Calculated properties

According to DFT-LDA, Ir<sub>5</sub>CoAl<sub>4</sub> in P4/mmm, tetragonal (remark: other calculations of this phase find no net moment) has a net magnetic moment of 2.63 μB/formula unit.
At the r2SCAN meta-GGA level, AlBO3 in Pnma shows a net magnetic moment of 0.00 μB/formula unit.
At the r²SCAN+U+rVV10 level, CoSnNbO<sub>6</sub> in P4<sub>2</sub>nm, tetragonal shows a net magnetic moment of 0.00 μB/formula unit.
According to r2SCAN meta-GGA, Ta6PdTe in P21/m has a net magnetic moment of 0.00 μB/formula unit.
At the r2SCAN meta-GGA level, PdRu<sub>2</sub>O<sub>4</sub> in Pmn2<sub>1</sub>, orthorhombic shows a net magnetic moment of 0.18 μB/formula unit.
At the r²SCAN+rVV10 level, MgGeTeO<sub>6</sub> in P312, trigonal shows a net magnetic moment of 0.00 μB/formula unit.
According to r²SCAN+rVV10, Rb<sub>3</sub>LiF<sub>4</sub> in R-3c, rhombohedral has a net magnetic moment of 0.00 μB/formula unit.
According to r2SCAN meta-GGA, NbBeB in P6<sub>3</sub>/mmc, hexagonal has a net magnetic moment of 0.00 μB/formula unit.
According to BEEF-vdW, Hf<sub>2</sub>ZrV<sub>2</sub>Se<sub>10</sub> in C2/m, monoclinic (remark: another spin order may be lower) has a net magnetic moment of 2.27 μB/formula unit.
According to HSE06 hybrid DFT, Au<sub>2</sub>MoO<sub>4</sub> in I4<sub>1</sub>/amd, tetragonal has a net magnetic moment of 0.00 μB/formula unit.
At the r2SCAN meta-GGA level, NiPt<sub>3</sub>Si<sub>4</sub> in P2<sub>1</sub>/m, monoclinic shows a net magnetic moment of 0.00 μB/formula unit.
At the r2SCAN meta-GGA level, Pr<sub>2</sub>MgIr<sub>2</sub> in Immm, orthorhombic (remark: 4f moments left out) shows a net magnetic moment of 0.00 μB/formula unit.
According to r2SCAN meta-GGA, Pb<sub>2</sub>RuMnO<sub>6</sub> in I4/m, tetragonal (remark: another spin order may be lower) has a net magnetic moment of 1.28 μB/formula unit.
At the r²SCAN+U level, KNiO<sub>2</sub> in C2/m, monoclinic shows a net magnetic moment of 0.00 μB/formula unit.
At the r²SCAN+U+rVV10 level, chromium tribromide in R-3, rhombohedral shows a net magnetic moment of 3.0 μB/formula unit.
At the DFT (PBE) level, TaVSe<sub>5</sub> in I4mm, tetragonal (remark: another spin order may be lower) shows a net magnetic moment of 0.89 μB/formula unit.
According to MS2, L21-Ni<sub>2</sub>TiAl (remark: in its own antiferromagnetic order) has a net magnetic moment of 0.00 μB/formula unit.
At the r2SCAN meta-GGA level, Li<sub>2</sub>CaAu<sub>4</sub> in I4/mmm, tetragonal shows a net magnetic moment of 0.00 μB/formula unit.
At the DFT-LDA level, Ti2Ni4Pd5Al in P4/mmm shows a net magnetic moment of 0.00 μB/formula unit.
According to DFT (PBEsol), MgIr<sub>2</sub>CoC in P4/mmm, tetragonal has a net magnetic moment of 0.35 μB/formula unit.
According to r2SCAN meta-GGA, TiV<sub>8</sub> in C2/m, monoclinic has a net magnetic moment of 0.00 μB/formula unit.
At the r2SCAN meta-GGA level, K<sub>3</sub>AuO<sub>2</sub> in Ibam, orthorhombic shows a net magnetic moment of 0.00 μB/formula unit.
According to r2SCAN meta-GGA, Fe<sub>3</sub>TiTe<sub>4</sub> in P-43m, cubic has a net magnetic moment of 0.00 μB/formula unit.
According to rev-vdW-DF2, lithium nitrate in R-3c, rhombohedral has a net magnetic moment of 0.00 μB/formula unit.
At the r²SCAN+rVV10 level, Cs<sub>6</sub>GaSb<sub>3</sub> in P2<sub>1</sub>/m, monoclinic shows a net magnetic moment of 0.00 μB/formula unit.
According to revPBE, spinel iron chromium sulfide in Fd-3m, cubic has a net magnetic moment of 2.00 μB/formula unit.
At the r2SCAN meta-GGA level, CaLaAl<sub>2</sub> in Fm-3m, cubic shows a net magnetic moment of 0.00 μB/formula unit.
At the HISS level, Co2NiIn3 in P4/mmm (remark: another spin order may be lower) shows a net magnetic moment of 3.80 μB/formula unit.
According to LDA (VWN), AuCrTe2 in P-3m1 has a net magnetic moment of 0.00 μB/formula unit.
At the DFT (PBEsol) level, Ba<sub>4</sub>InSnSb<sub>2</sub>O<sub>12</sub> in R-3m, rhombohedral shows a net magnetic moment of 0.00 μB/formula unit.
At the r2SCAN meta-GGA level, Mn<sub>2</sub>TaGa in Fm-3m, cubic shows a net magnetic moment of 5.0 μB/formula unit.
At the r2SCAN meta-GGA level, K<sub>2</sub>ZnMo<sub>2</sub>O<sub>8</sub> in P-3m1, trigonal shows a net magnetic moment of 0.00 μB/formula unit.